Within r²SCAN, orthorhombic TiLa₂O₅ is found to have a volume of the conventional unit cell (32 atoms) of 495.1 Å³.
Within GGA-PBEsol, trigonal AlGaAsSb (P3m1, no. 156) is found to have a unit cell volume (16 atoms) of 411.8 Å³.
Within r²SCAN+rVV10, tetragonal Rb₄SBr₂ (I4₁/amd, no. 141) is found to have a unit-cell volume of 1106 Å³ and a number of formula units Z of 4.
Within r²SCAN, trigonal MgCaNaSbTe (P3m1, no. 156) is found to have a unit cell volume of 149.2 Å³ and a number of atoms in the cell of 5.
Within mBEEF, Ba2CuAuO4 (P4/mmm) is found to have a volume of the conventional unit cell of 138.2 Å³ and a number of formula units Z of 1.
Within r²SCAN, orthorhombic TaSc₄S₂ (Cmcm, no. 63) is found to have a cell volume (Z = 4) of 568.3 Å³.
orthorhombic Ga₃AlSr₄O₁₀ (Fmm2, no. 42) was studied in r²SCAN+rVV10, where its unit cell volume (72 atoms) equals 944.4 Å³.
hexagonal silicon(IV) oxide (SiO₂) (P6₂22, no. 180) was studied in GGA-PBE, where its unit cell volume (Z = 3) equals 126.4 Å³ and its volume per atom equals 14.04 Å³.
W2Mo2Si7Ge (I4mm) was studied in r²SCAN, where its cell volume V equals 326.2 Å³ and its number of formula units Z equals 2.
In4Al2B2SbAs7 (Amm2) was studied in LDA, where its unit cell volume equals 723.8 Å³, its number of atoms in the cell equals 32 and its volume per atom equals 22.62 Å³.
Within LDA, tetragonal MnNi (P4/mmm, no. 123) (remark: doubtful: the run may have ended in a false, metastable or unconverged electronic or spin state) is found to have a volume of the conventional unit cell (Z = 1) of 20.74 Å³.
Within GGA-PBEsol, rhombohedral Rh₃Li₂NaS₆ (R3̄, no. 148) is found to have a unit cell volume (hexagonal axes, 36 atoms) of 583.6 Å³ and a volume per atom of 16.21 Å³.